Calculated properties

trigonal BaNbVO₆ (P3); DFT (r2SCAN) (remark: signs depend on the cell's orientation); piezoelectric coefficient e11: -0.20 C/m2; piezoelectric coefficient e14: -0.11 C/m2; piezoelectric coefficient e15: 0.23 C/m2; piezoelectric coefficient e22: 0.30 C/m2; piezoelectric coefficient e31: 0.28 C/m2; piezoelectric coefficient e33: 0.32 C/m2
rhombohedral BiFeO3 (R3c); PBEsol+U (remark: signs depend on the cell's orientation); piezoelectric coefficient e15: 2.46 C/m2; piezoelectric coefficient e22: 1.25 C/m2; piezoelectric coefficient e31: 2.23 C/m2; piezoelectric coefficient e33: 2.83 C/m2; vs experiment: BiFeO3 (R3c): piezoelectric coefficient e31 -1.3 C/m² (effective thin-film e31,f, (111) film)